PET-MAD-S 1.6 (machine-learned potential) predicts that triclinic RbSnScF6 (space group P1) (remark: doubtful) has a conventional cell volume of 153.3 Å³, a number of formula units Z of 1 and a volume per atom of 17.03 Å³. PBEsol predicts that rhombohedral SrPbSe2 (space group R-3m) has a unit cell volume (hexagonal axes, Z = 3) of 352.2 Å³ and a volume per atom of 29.35 Å³. BLYP gives tetragonal TlCuTiN2 (space group P-4m2) a volume of the unit cell (Z = 1) of 89.67 Å³ and a volume per atom of 17.93 Å³. HISS predicts that tetragonal Ir3Cu (space group P4/mmm) has a unit cell volume (Z = 1) of 53.44 Å³. r2SCAN predicts that trigonal LaSnSbS6 (space group P312) has a volume of the unit cell of 229.6 Å³ and a number of atoms in the cell of 9. r2SCAN predicts that rhombohedral Mg3B5C (space group R32) has a volume of the conventional unit cell (hexagonal axes, 27 atoms) of 245.7 Å³. PBEsol gives tetragonal ZrTi2Ru3 (space group P4/mmm) a unit cell volume (Z = 1) of 90.25 Å³. PBEsol predicts that orthorhombic V5Mn6Ge (space group Cmmm) has a unit cell volume (24 atoms) of 275.0 Å³. r2SCAN gives Au6CdSb (space group Pmm2) a unit cell volume (Z = 1) of 150.0 Å³. HSE06 predicts that tetragonal HfZr2Pt4Bi4 (space group I-42m) has a cell volume of 533.1 Å³ and a number of atoms in the cell of 22. rev-vdW-DF2 gives tetragonal Dy2O2IBr (space group P4mm) a conventional cell volume (6 atoms) of 131.0 Å³. PBEsol predicts that Hf3C2N (space group P-3m1) has a volume of the unit cell (Z = 1) of 71.94 Å³. r2SCAN gives tetragonal YPd14Sb (space group P4/mmm) a volume of the unit cell (Z = 1) of 252.2 Å³ and a volume per atom of 15.76 Å³. MACE-MPA-0 (machine-learned potential) predicts that cubic Zr4CoIr3Sb4 (space group P-43m) has a unit cell volume of 247.1 Å³, a number of atoms in the cell of 12 and a volume per atom of 20.59 Å³. PBE predicts that hexagonal WC (space group P-6m2) has a unit-cell volume (2 atoms) of 21.06 Å³ and a volume per atom of 10.53 Å³. r²SCAN+SOC predicts that orthorhombic BaSr3Co2Pd2N2 (space group Fmmm) has a conventional cell volume of 833.9 Å³, a number of formula units Z of 4 and a volume per atom of 20.85 Å³. r²SCAN+rVV10 gives K2SiAs2 (space group Ibam) a cell volume V of 579.4 Å³ and a number of atoms in the cell of 20. SevenNet-0 (machine-learned potential) predicts that tetragonal SnSi7 (space group P-4m2) has a cell volume of 174.0 Å³ and a number of formula units Z of 1. SevenNet-0 (machine-learned potential) gives orthorhombic Ge2ZrSiO6 (space group Pmm2) a volume of the unit cell of 126.0 Å³ and a number of atoms in the cell of 10. HSE06 gives monoclinic Na2PbO3 (space group C2/c) a unit cell volume of 305.3 Å³ and a number of atoms in the cell of 24. BEEF-vdW gives tetragonal Sc4BiSe3 (space group I4/mmm) a cell volume V (16 atoms) of 364.3 Å³. r2SCAN gives tetragonal LaOs2Cd2C (space group P4/mmm) a volume of the unit cell (Z = 1) of 108.1 Å³. r2SCAN gives trigonal PdPtTe2 (space group P-3m1) a cell volume V (4 atoms) of 87.44 Å³ and a volume per atom of 21.86 Å³. r²SCAN+rVV10 predicts that monoclinic NaTiS4 (space group C2/c) has a cell volume V (48 atoms) of 1097 Å³.